DFT results

Formula	Space group	Method	Result
zinc-blende PbTe	-	PBEsol	cell volume (Z = 4) 374.2 Å³
rhombohedral VPdS₂	R3̄m, #166	SOGGA	cell volume (hexagonal axes) 178.8 Å³; number of formula units Z 3
Hf2Zr3N5	I4/mmm	PBEsol	cell volume (20 atoms) 232.3 Å³; volume per atom 11.61 Å³
monoclinic Ni₈BP₂	C2/m, #12	r2SCAN	cell volume (Z = 2) 222.2 Å³
orthorhombic Ba₄PdAu₃	Pmm2, #25	r2SCAN	cell volume (8 atoms) 263.8 Å³
orthorhombic CaYAgSe₃	Cmcm, #63	HSE06	cell volume (Z = 4) 590.6 Å³
A15 Nb₃Al	Pm3̄n, #223	WC	cell volume 136.4 Å³; number of formula units Z 2
orthorhombic PdPtB	Fdd2, #43	r2SCAN	cell volume 610.1 Å³; number of atoms in the cell 48
tetragonal V₂In	I4/mmm, #139	r2SCAN+D3(BJ)	cell volume 93.44 Å³; number of formula units Z 2
monoclinic ordered In₀.₂Al₀.₈Sb	Cm, #8	PBEsol+D3(BJ)	cell volume 587.2 Å³; number of atoms in the cell 20
trigonal B₆P₃AsSb₂	P3m1, #156	PET-MAD-S 1.6 (machine-learned potential)	cell volume 169.0 Å³; number of formula units Z 1
rhombohedral BeAlAsTe	R3m, #160	r2SCAN	cell volume (hexagonal axes, 12 atoms) 274.2 Å³
Pd5AuAgIn5	Cm	PET-OMAD-S (machine-learned potential)	cell volume 479.8 Å³; number of formula units Z 2
cubic Au₂Al	Fm3̄m, #225	r2SCAN	cell volume (12 atoms) 220.2 Å³
trigonal HfNb₂VN₄	P3m1, #156	r2SCAN	cell volume 83.00 Å³; number of formula units Z 1
hexagonal YPtAs	P6̄m2, #187	r2SCAN	cell volume (Z = 1) 60.93 Å³
trigonal MoO₃	P31m, #157	r2SCAN	cell volume 184.3 Å³; number of formula units Z 3; volume per atom 15.36 Å³
monoclinic K₆Au₂Si₅Ge₃	Pm, #6	PET-MAD-S 1.6 (machine-learned potential)	cell volume 472.1 Å³; number of formula units Z 1; volume per atom 29.51 Å³
orthorhombic ScCo₂Ga₃	Cmcm, #63	r2SCAN	cell volume (24 atoms) 348.7 Å³; volume per atom 14.53 Å³
hexagonal TiIrPt	P6₃/mmc, #194	PBEsol	cell volume 88.16 Å³; number of atoms in the cell 6; volume per atom 14.69 Å³
monoclinic BiMgO₃	P2₁/c, #14	r2SCAN	cell volume (Z = 4) 256.0 Å³; volume per atom 12.80 Å³
rhombohedral SnO	R3̄, #148	optB86b-vdW	cell volume (hexagonal axes) 781.9 Å³; number of formula units Z 18
GeCr2SiTe6	R3	rVV10	cell volume (hexagonal axes) 861.5 Å³; number of formula units Z 3
Nb3IrPd2	P4/mmm	MS0	cell volume (Z = 1) 94.53 Å³; volume per atom 15.75 Å³
triclinic LiMgSc₂Pt₂	P1̄, #2	PBEsol	cell volume 104.5 Å³; number of formula units Z 1; volume per atom 17.41 Å³
monoclinic ordered Hf₀.₅Ti₀.₅SSe	P2/m, #10	vdW-DF2	cell volume (6 atoms) 148.6 Å³
orthorhombic NaTlInNbTe₄	I222, #23	PBEsol	cell volume 516.5 Å³; number of atoms in the cell 16
Mg2In2S3Te2	P-3m1	r2SCAN+D3(BJ)	cell volume 233.9 Å³; number of atoms in the cell 9; volume per atom 25.99 Å³
triclinic GaNbO₄	P1, #1	r2SCAN	cell volume 304.4 Å³; number of atoms in the cell 24
trigonal Mg₄SeTe₃	P3m1, #156	vdW-DF-cx	cell volume 257.4 Å³; number of formula units Z 1; volume per atom 32.17 Å³
Sn2GeSi	P3m1	PBE	cell volume (4 atoms) 115.5 Å³
trigonal ThAl₄C₄	P3̄m1, #164	r2SCAN	cell volume 118.7 Å³; number of formula units Z 1